* bunsenite (NiO): r2SCAN+U Λ50 (r2SCAN+U phonon BTE, 300 K) 161.2 nm, four-phonon contribution to the total scattering rate of heat-carrying phonons at room temperature (BTE, r2SCAN+U) 9.3 %
* Zn4CoO5 [P3m1]: r2SCAN+U Λ50 (r2SCAN+U phonon BTE, 300 K) 89.6 nm, four-phonon contribution to the total scattering rate of heat-carrying phonons at room temperature (BTE, r2SCAN+U) 15.0 %
* Li4Co3Ti3Nb2O16 [Cm, #8]: r2SCAN+U Λ50 (r2SCAN+U phonon BTE, 300 K) 28.5 nm, four-phonon contribution to the total scattering rate of heat-carrying phonons at room temperature (BTE, r2SCAN+U) 13.0 %, ratio of polycrystalline (50 nm grains) to single-crystal lattice thermal conductivity at room temperature in r2SCAN+U 68.9 %